{"compound": "AcIrBeN", "space_group": "P4/nmm", "method": "r2SCAN", "EFG tensor eigenvalue V_zz for N [×10²¹ V/m²]": -0.80, "(V_xx − V_yy)/V_zz at the N site": 0.00, "magnitude of the N quadrupole coupling constant [MHz]": 0.393, "frequency of the uppermost N NQR line [MHz]": 0.295}
{"compound": "PrMnGeO₅", "space_group": "P1̄", "method": "r²SCAN+U", "EFG tensor eigenvalue V_zz for Ge [×10²¹ V/m²]": -4.29, "(V_xx − V_yy)/V_zz at the Ge site": 0.98, "magnitude of the Ge quadrupole coupling constant [MHz]": 20.3, "frequency of the uppermost Ge NQR line [MHz]": 3.11}
{"compound": "TiTa₂Si₂", "space_group": "P4/mbm", "method": "r2SCAN", "EFG tensor eigenvalue V_zz for Ti [×10²¹ V/m²]": -0.96, "(V_xx − V_yy)/V_zz at the Ti site": 0.00, "magnitude of the Ti quadrupole coupling constant [MHz]": 5.71, "frequency of the uppermost Ti NQR line [MHz]": 1.22, "EFG tensor eigenvalue V_zz for Ta [×10²¹ V/m²]": -4.14, "(V_xx − V_yy)/V_zz at the Ta site": 0.32}
{"compound": "BaYB₁₂", "space_group": "P4/mmm", "method": "r2SCAN", "EFG tensor eigenvalue V_zz for Ba [×10²¹ V/m²]": 0.20, "(V_xx − V_yy)/V_zz at the Ba site": 0.00, "magnitude of the Ba quadrupole coupling constant [MHz]": 1.13, "frequency of the uppermost Ba NQR line [MHz]": 0.564, "EFG tensor eigenvalue V_zz for Y [×10²¹ V/m²]": -0.43, "(V_xx − V_yy)/V_zz at the Y site": 0.00}
{"compound": "KCo(CO3)(PO4)", "space_group": "P-1", "method": "r²SCAN+U", "EFG tensor eigenvalue V_zz for K [×10²¹ V/m²]": -1.61, "(V_xx − V_yy)/V_zz at the K site": 0.52, "magnitude of the K quadrupole coupling constant [MHz]": 2.35, "frequency of the uppermost K NQR line [MHz]": 1.23, "EFG tensor eigenvalue V_zz for Co [×10²¹ V/m²]": -13.2, "(V_xx − V_yy)/V_zz at the Co site": 0.69}
{"compound": "Zn11Sn", "space_group": "I41/amd", "method": "r2SCAN", "EFG tensor eigenvalue V_zz for Sn [×10²¹ V/m²]": -5.39, "(V_xx − V_yy)/V_zz at the Sn site": 0.00}
{"compound": "Ba₆AsP₂Cl₃", "space_group": "C2/m", "method": "r²SCAN+rVV10", "EFG tensor eigenvalue V_zz for As [×10²¹ V/m²]": 3.54, "(V_xx − V_yy)/V_zz at the As site": 0.01, "magnitude of the As quadrupole coupling constant [MHz]": 26.6, "frequency of the uppermost As NQR line [MHz]": 13.3, "EFG tensor eigenvalue V_zz for P [×10²¹ V/m²]": 1.39, "(V_xx − V_yy)/V_zz at the P site": 0.01}
{"compound": "Ca₅Ag₄Zn", "space_group": "P4/mmm", "method": "r2SCAN", "EFG tensor eigenvalue V_zz for Zn [×10²¹ V/m²]": 0.66, "(V_xx − V_yy)/V_zz at the Zn site": 0.00, "magnitude of the Zn quadrupole coupling constant [MHz]": 1.95, "frequency of the uppermost Zn NQR line [MHz]": 0.585}